First-principles data

Sc4Ni2Pd (space group R-3m)
functional: r2SCAN meta-GGA
interband contribution to ε$_2$ at 3 eV: 11
interband contribution to ε$_2$ at 5 eV: 9.5

hexagonal FeCo$_6$Ge (space group P$\bar{6}$m2, hexagonal)
functional: HISS
calculated E$_{gap}$: 0.00 eV

hexagonal La$_3$CuSiSe$_7$ (space group P6$_3$, hexagonal), aluminum incorporated on the silicon sublattice (Al$_{\mathrm{Si}}$), at the chemical potential limit most favorable to the defect
functional: r2SCAN+rVV10 with HSE06 band edges
energy of defect formation with the Fermi level at the gap centre: -0.55 eV

zircon-type terbium arsenate
functional: r2SCAN meta-GGA
m$_n$* parallel to the (001) plane: 0.48 m0
electron effective mass along [001]: 0.45 m0

orthorhombic Al$_2$HfO$_5$ (space group Cmcm, orthorhombic)
functional: HSE06 hybrid DFT
calculated lowest direct bandgap: 6.82 eV
calculated E$_g$^SOC: 6.82 eV
calculated spin-orbit-corrected direct band-gap energy: 6.82 eV

triclinic C$_{14}$H$_{21}$NO$_2$S (space group P1, triclinic)
functional: r2SCAN+rVV10
density of states effective mass for electrons: 4.7 m0
conduction band effective density of states N$_c$ at 300 K: 2.6e+20 per cm³
energy of the next conduction band above the lowest one: 0.05 eV
m$_h$*: 23 m0
m$_h$* (DOS): 13 m0
effective density of states for holes at T = 300 K: 1.1e+21 per cm³

tetragonal ZrIrRhIn (space group I$\bar{4}$m2, tetragonal), neutral rhodium antisite on the zirconium site (Rh$_{\mathrm{Zr}}$), 32-atom supercell, referenced to the pure elements
functional: DFT (PBEsol)
defect formation energy: 2.58 eV

CaZnSi2N4 (space group I-4), at 600 K
functional: r2SCAN meta-GGA
median mean free path Λ of thermal energy carriers: 19 nm
median velocity of the phonons responsible for heat conduction: 4.7 km s⁻¹
median relaxation time of heat-carrying phonons: 4.2 ps